According to r2SCAN+U, Rb2Sr2NpO6 [C2/m] has a formation energy relative to the convex hull of 15 meV per atom and a volumetric mass density of 5.12 g/cm^3.
According to DFT-r2SCAN, Sr2BiScO6 [Fm-3m] has an electron density-of-states effective mass of 1.1 m_e, a NC (300 K) of 3e+19 per cm³, an energy difference between the first and second conduction bands of 3.10 eV, an effective mass of holes of 2.0 m_e, a density-of-states mass md* for holes of 5.8 m_e and an effective density of states in the valence band at 300 K of 3.5e+20 per cm³.
According to DFT-r2SCAN, Co3Pt5 (001) [P4/mmm] (Pt-terminated, with Co, Pt and Pt beneath) has a work function φ of 5.21 eV.
At the DFT-r2SCAN level, Rh6PtCu [C2/m] shows an average Bader volume of Rh of 13.9 Å3, an average Bader volume of Pt of 15.5 Å3 and an average Bader volume of Cu of 10.4 Å3.